{"formula": "LaRh3", "sg": "#221", "xc": "r²SCAN", "density [g/cm³]": 10.70, "energy above competing phases [meV/atom]": 198, "cohesive energy [eV/atom]": 5.42, "states at Fermi level [per eV per atom]": 0.72}
{"formula": "Li4BaAs2", "sg": "R-3m", "xc": "PET-OMAD-S (machine-learned potential)", "elastic constant C44 [GPa]": 23.31, "Poisson's ratio (Hill average)": 0.182, "longitudinal speed of sound in a polycrystal [km/s]": 4.444, "transverse speed of sound in a polycrystal [km/s]": 2.771, "elastic Debye temperature [K]": 334.0}
{"formula": "C13H18N8", "sg": "#2", "xc": "r²SCAN+rVV10 shifted to the HSE06 gap", "onset of direct absorption at 1 per μm [eV]": 4.16, "computed onset above band gap [eV]": 0.11, "onset of direct absorption at 10 per μm [eV]": 4.30, "direct absorption at 589 nm [per μm]": 0.00, "efficiency of an ideal solar cell 0.5 μm thick by direct absorption [%]": 0.0}
{"formula": "C16H13BF2O3", "sg": "#2", "xc": "r²SCAN+rVV10 shifted to the HSE06 gap", "refractive index at 589 nm (at 26° from a)": 1.54, "refractive index at 589 nm (at 38° from b)": 1.94, "refractive index at 589 nm (at 42° from c)": 2.76}
{"formula": "BaSr2CaPt", "sg": "#123", "xc": "r²SCAN", "wavelength (dip in reflectance) [nm]": 420, "reflectance (dip in reflectance) [%]": 34}
{"formula": "Ag2Au2Zn5", "sg": "#12", "xc": "r²SCAN", "density [g/cm³]": 10.9}
{"formula": "cubic HoTl(110) on top of orthorhombic BiF3(010)", "xc": "r²SCAN+rVV10 with HSE06 band edges", "remark": "this method failed a lab check: a barrier's change between two metals on one substrate; 4f levels left out", "hole barrier [eV]": 5.37}
{"formula": "TiMoS3Te", "sg": "P3m1", "xc": "rev-vdW-DF2", "density of states within about 0.4 eV of the Fermi level [states/eV per atom]": 0.441}
{"formula": "TcI3Br", "sg": "#11", "xc": "HSE", "computed least direct gap [eV]": 1.14}
{"formula": "Cd2AlIn3S8", "sg": "R-3m", "xc": "GGA-PBEsol", "lowest optical phonon at the zone centre (negative if imaginary) [cm⁻¹]": 50.55, "mean electronic relative permittivity": 7.182, "long-wavelength refractive index (mean over directions)": 2.680}
{"formula": "zinc-blende GaAs", "sg": "F-43m", "case": "B on Ga's site next to In on Ga's site", "xc": "r²SCAN", "lowest energy found relative to the nearest pair (charge 0, 5.67 Å apart) [eV]": 0.05}
{"formula": "Ba2AlSiP", "sg": "#11", "xc": "r²SCAN+rVV10", "elastic constant (C11) [GPa]": 44.8, "elastic constant (C12) [GPa]": 15.3, "elastic constant (C13) [GPa]": 24.2, "elastic constant (C22) [GPa]": 90.3, "elastic constant (C23) [GPa]": 18.5, "elastic constant (C33) [GPa]": 54.7}
{"formula": "LaS2", "sg": "Pnma", "case": "Br on S's site, site 4c at 0.39 0.25 0.14, in the growth that favours it most", "xc": "r²SCAN with HSE06 band edges", "formation energy with Fermi level at valence band top (charge +1) [eV]": -0.11, "formation energy with Fermi level at valence band top (charge 0) [eV]": 1.18, "formation energy with Fermi level at valence band top (charge -1) [eV]": 2.80}
{"formula": "hafnium oxide (HfO2)", "sg": "#31", "case": "at 600 K", "xc": "r²SCAN", "lattice thermal conductivity [W/(m K)]": 6.3, "isotopically pure lattice thermal conductivity [W/(m K)]": 6.3, "lattice thermal conductivity in 100 nm grains [W/(m K)]": 4.5, "lattice thermal diffusivity [mm²/s]": 1.8, "isochoric heat capacity [MJ/(m³ K)]": 3.43, "heat capacity weighted anharmonic linewidth percent of frequency": 4.4}
{"formula": "BaNiF6", "sg": "R-3m", "xc": "r²SCAN+U", "shear modulus [GPa]": 21.0, "Young's modulus [GPa]": 55.6, "Poisson ratio": 0.32, "density [g/cm³]": 4.71, "hydrostatic bulk modulus [GPa]": 51.7, "universal anisotropy index": 1.4}
{"formula": "chromium(II) iodide (CrI2)", "sg": "#12", "xc": "r²SCAN+U+rVV10", "hole mass (at 9° from [10−1]) [m_e]": 0.76, "hole mass (at 9° from [101]) [m_e]": 3.1, "hole mass (along b) [m_e]": 6.2}